First-principles data

r2SCAN+rVV10 run on AgGa4S7 [#31] finished: net magnetic moment μ = 0.1 Bohr magnetons per atom
HSE06 run on F_i at the NiGe(010)/Ge(001) interface, 1.55·10¹⁴ at./cm² (remark: another sort of site lies lower; a coarse k-mesh; a lone dopant may differ; an idealized interface; the same calculation in r2SCAN failed its lab check) finished: ΔΦBn (doped − undoped) = -0.16 eV
r2SCAN+rVV10 with HSE06 band edges run on TiO2(110) (P42/mnm)/AgI(110) junction finished: ΔEv (film relative to the substrate) = -2.17 eV, ΔEc (film relative to the substrate) = -1.07 eV
r²SCAN run on Co7P4 [P-6m2] finished: number of electrons in occupied 3d states per Co atom = 7.9, EF-referenced center of mass of the occupied Co 3d partial DOS = -2.28 eV, number of electrons in occupied 3p states per P atom = 3.7, EF-referenced center of mass of the occupied P 3p partial DOS = -5.60 eV
r²SCAN run on ordered MgSe0.8Te0.2 [#160] finished: mass density = 3.402 g/cm3, average nearest-neighbour interatomic distance = 2.589 Å, lattice parameter a = 4.270 Å, lattice constant c = 52.40 Å, ⟨dNN⟩ (Mg site, 4-fold coordination) = 2.619 Å
r2SCAN with HSE06 band edges run on CaV2O6 [#12], N atom occupying an O lattice site (N_O), 4i site at (0.25, 0, 0.4), under the growth conditions most favorable for the defect (remark: further charges may be stable) finished: defect formation energy of the +3 charge state for EF at the valence band edge = 0.24 eV, defect formation energy of the +2 charge state for EF at the valence band edge = 1.40 eV, defect formation energy of the +1 charge state for EF at the valence band edge = 2.77 eV, defect formation energy of the 0 charge state for EF at the valence band edge = 4.03 eV, defect formation energy of the -1 charge state for EF at the valence band edge = 6.32 eV
r2SCAN+rVV10 run on La3InSe2 [#71] finished: mean atomic volume = 30 Å³ per atom
r²SCAN run on Na3Mg2TcO6 [#12] finished: me* (DOS) = 5.3 m_e, effective density of states in the conduction band at 300 K = 3e+20 per cm³, ΔE to next CB (same spin) = 3.60 eV, exchange splitting between the conduction band minima of the two spin channels = 0.84 eV, hole effective mass mh* = 3.8 m_e, density of states effective mass of holes = 5.0 m_e
r²SCAN run on Sc2PtSn [#11] finished: elastic constant C46 = 2.7 GPa
PBEsol run on Ca2Ni6SnC [#166], (0001) biaxial strain, ε = +1.2% finished: mean atomic volume = 15 Å³ per atom
r²SCAN run on Rb2LiPO4 [Cmc21], at 300 K finished: κL along a in a single 100 nm grain = 1.6 W m⁻¹ K⁻¹, lattice contribution to the thermal conductivity along b within one grain of size 100 nm = 0.77 W m⁻¹ K⁻¹, lattice thermal conductivity along the c axis within a single 100 nm grain = 1.0 W m⁻¹ K⁻¹
r²SCAN run on Y2Ga9Sn [#123] finished: electric field gradient Vzz at Sn = 7.73 ×10²¹ V/m², asymmetry parameter η of the Sn EFG tensor = 0.00
HSE06 run on Y3Sb2S [#164], (10-10)-oriented surface, 10.8 Å thick finished: near-Fermi-level density of states (DOS, window half-width ≈ 0.2 eV) = 0.487 states/eV per atom
r2SCAN+U+rVV10 shifted to the HSE06 gap run on Rb3TiCl6 [#2] finished: long-wavelength refractive index = 1.66, optical dielectric constant = 2.75, refractive index at 589 nm = 1.69, birefringence Δn at long wavelengths = 0.026, optical birefringence at 589 nm = 0.032, Abbe number Vd = 32
r²SCAN run on Y4NiCu3 [#6] finished: mean atomic volume = 21 Å³ per atom
PET-OMAD-S (machine-learned potential) run on W2SeO5 [I4/mmm] finished: mean atomic volume = 16 Å³ per atom